DFT results

| compound | symmetry | theory | remark | result |
|---|---|---|---|---|
| tetragonal U₆Mn intermetallic | I4/mcm | r²SCAN | - | D(EF) with spin-orbit interaction 1.92 per eV per atom |
| Nb4As3 | Cmcm | r²SCAN | - | number of 4d electrons per niobium atom in filled states 4.4; normalized first moment of the occupied Nb 4d projected density of states about EF -2.88 eV; number of 4s electrons per arsenic atom in filled states 1.4; normalized first moment of the occupied As 4s projected density of states about EF -12.26 eV; number of 4p electrons per arsenic atom in filled states 3.5; normalized first moment of the occupied As 4p projected density of states about EF -4.48 eV |
| cubic PdSn₂ intermetallic | Fm3̄m | r²SCAN | - | minimum palladium–tin bond distance d_min 2.81 Å |
| monoclinic barium palladium sulfide BaPd₂S₄ | P2₁/m | r²SCAN | - | second-order elastic constant C44 19.5 GPa; second-order elastic constant C55 23.9 GPa; second-order elastic constant C66 25.6 GPa; second-order elastic constant C15 -10.3 GPa; second-order elastic constant C25 -13.6 GPa; second-order elastic constant C35 0.6 GPa |
| cubic Be₄SeO₇ | F4̄3m | PBEsol | - | softest optical mode frequency at q = 0 (negative if unstable) 133.5 cm^-1 |
| monoclinic Ag₅AuZn₄ intermetallic | C2 | PBEsol | - | E_form -0.09 eV per atom |
| monoclinic silver cadmium aluminum telluride AgCdAlTe₃ | Cm | HSE06 + SOC | - | electrical conductivity per relaxation time σ/τ of the undoped material in its most conductive direction at 600 K 3.7e-05 ×10¹⁸ per Ω m s; electrical conductivity per relaxation time σ/τ of the undoped material in its most conductive direction at 900 K 0.0042 ×10¹⁸ per Ω m s; undoped σ/τ along the second-best conducting axis at 600 K 1.9e-05 ×10¹⁸ per Ω m s; undoped σ/τ along the second-best conducting axis at 900 K 0.0017 ×10¹⁸ per Ω m s; undoped σ/τ along the least conducting axis at 600 K 1.4e-05 ×10¹⁸ per Ω m s; undoped σ/τ along the least conducting axis at 900 K 0.0012 ×10¹⁸ per Ω m s |
| tetragonal Zr₂Hf₃CN₄ | I4/mmm | HSE06 | doubtful | density of states within about 0.4 eV of the Fermi energy 0.218 states/eV per atom |